Computed values

According to r2SCAN+U, Sr₅Ca₃Mn₆Fe₂O₂₄ (space group Pm) has a volume of the unit cell of 436.0 Å³ and a number of formula units Z of 1.
According to PET-OMAD-S (machine-learned potential), WC-type tantalum arsenide has a volume of the unit cell of 34.14 Å³, a number of formula units Z of 1 and a volume per atom of 17.07 Å³.
According to PBE+U, Rb₂NaMnCl₆ (space group P2₁/c) has a volume of the unit cell of 569.6 Å³, a number of atoms in the cell of 20 and a volume per atom of 28.48 Å³.
At the r2SCAN+rVV10 level, ZrTi₂Si₆ (space group C222) shows a volume of the unit cell (18 atoms) of 267.3 Å³.